Calculated properties

La2Au4InSi3 (No. 115) by r2SCAN → Vzz at the La nucleus 6.02 ×10²¹ V/m², η of the EFG at La 0.56, unsigned quadrupole coupling constant (QCC) of La 30.0 MHz, highest La NQR frequency 6.22 MHz, Vzz at the In nucleus -12.7 ×10²¹ V/m², η of the EFG at In 0.00
Sr2IrZn3Ge4 (P-4m2) by r2SCAN → Vzz at the Sr nucleus 1.26 ×10²¹ V/m², η of the EFG at Sr 0.60, unsigned quadrupole coupling constant (QCC) of Sr 9.26 MHz, highest Sr NQR frequency 1.50 MHz
Ac3TaO7 (Cmcm) by r2SCAN → Vzz at the Ta nucleus 19.3 ×10²¹ V/m², η of the EFG at Ta 0.12, unsigned quadrupole coupling constant (QCC) of Ta 1480 MHz, highest Ta NQR frequency 317 MHz
Ba3Cu2 (P-3m1) by r2SCAN → Vzz at the Cu nucleus -0.36 ×10²¹ V/m², η of the EFG at Cu 0.00, unsigned quadrupole coupling constant (QCC) of Cu 1.94 MHz, highest Cu NQR frequency 0.969 MHz
tantalum ditelluride (No. 166) by r2SCAN+rVV10 → Vzz at the Ta nucleus -20.4 ×10²¹ V/m², η of the EFG at Ta 0.00, unsigned quadrupole coupling constant (QCC) of Ta 1567 MHz, highest Ta NQR frequency 336 MHz, Vzz at the Te nucleus -9.76 ×10²¹ V/m², η of the EFG at Te 0.00
NaNiF4 (P21/c) by r2SCAN+U → Vzz at the Na nucleus 1.30 ×10²¹ V/m², η of the EFG at Na 0.71, unsigned quadrupole coupling constant (QCC) of Na 3.27 MHz, highest Na NQR frequency 1.77 MHz, Vzz at the Ni nucleus -5.49 ×10²¹ V/m², η of the EFG at Ni 0.14
Eu2O2S (No. 164) by r2SCAN → Vzz at the O nucleus -0.85 ×10²¹ V/m², η of the EFG at O 0.00, unsigned quadrupole coupling constant (QCC) of O 0.528 MHz, highest O NQR frequency 0.158 MHz, Vzz at the S nucleus 3.35 ×10²¹ V/m², η of the EFG at S 0.00
SrBi2O6 (P63/mcm) by r2SCAN → Vzz at the Sr nucleus -3.69 ×10²¹ V/m², η of the EFG at Sr 0.00, unsigned quadrupole coupling constant (QCC) of Sr 27.2 MHz, highest Sr NQR frequency 4.54 MHz, Vzz at the Bi nucleus 11.1 ×10²¹ V/m², η of the EFG at Bi 0.00